Simulation summary

Q: What does HISS give for Cu₂AuIn [P4/mmm]?
A: The DOS within ~0.2 eV of E_F is 0.204 states/eV per atom, the average Fermi velocity is 13.99 10⁵ m/s, the Hill shear modulus is 41.92 GPa, the Hill-averaged Young's modulus is 112.5 GPa, the c11 is 174.3 GPa and the c12 is 78.84 GPa.

Task: estimate the DFT-r2SCAN result for CdN₆ [C2] (ε_[100] = +2.4%, uniaxial).
Answer: wavenumber of the lowest-lying optical phonon at the Brillouin zone centre (negative if imaginary) 51.59 cm^-1, average high-frequency dielectric constant 3.294 and direction-averaged n(0) 1.815

Q: What does PBEsol+DMFT at 600 K with a fixed double counting, paramagnetic give for VSi₂N₄ [P6₃/mmc] (double counting: fixed, bands: pbesol, kelvin: 600)?
A: The DMFT-calculated electronic gap of the paramagnet is 0.0 eV, the correlation-induced mass enhancement calculated with DMFT is 1.86, the DMFT electronic specific heat coefficient per formula unit is 15.1 mJ/(mol K²), the largest screened local moment along one axis from paramagnetic DMFT is 0.54 Bohr magnetons and the largest instantaneous local magnetic moment along one axis from DMFT is 1.70 Bohr magnetons.

Task: estimate the DFT-r2SCAN result for MgHfPd2 [Fm-3m].
Answer: B_0 140 GPa

Task: estimate the DFT-r2SCAN result for La₂O₃ (lanthanum sesquioxide) [R3̄].
Answer: 15 component of the elastic stiffness tensor in Voigt notation 1.5 GPa

Task: estimate the r2SCAN+rVV10 result for Si2Se [Cmcm].
Answer: ε_2^inter(3 eV) 4.0 and ε_2^inter(5 eV) 19

Task: estimate the DFT-r2SCAN result for Y₄Sn₃ [I4̄3d].
Answer: minimum Y–Sn interatomic distance 3.09 Å

Q: What does r2SCAN+rVV10 give for Ca₃Al₂Sb₄ [C2/c]?
A: The 46 component of the elastic stiffness tensor in Voigt notation is -1.4 GPa.

Task: estimate the r2SCAN + SOC result for electrons in TbO(OH) [P21/m].
Answer: thermopower S with 1e+18 carriers/cm³ at 900 K -548 μV/K, thermopower S with 1e+19 carriers/cm³ at 900 K -352 μV/K, thermopower S with 1e+20 carriers/cm³ at 900 K -174 μV/K and thermopower S with 1e+21 carriers/cm³ at 900 K -101 μV/K

Task: estimate the DFT-HSE06 result for iron interstitial migration in ZnO (zinc monoxide) (wurtzite, 2+ charge state, unpaired electrons: 4) (remark: this method missed its lab check).
Answer: (0 0 1) in-plane migration barrier 0.49 eV

Q: What does DFT-r2SCAN give for PtAuSb₄ [P2₁/c]?
A: The B_0 is 96 GPa.

Task: estimate the DFT-r2SCAN result for LaTiNbO₆ [P3̄1c].
Answer: volume 13.5 Å³/atom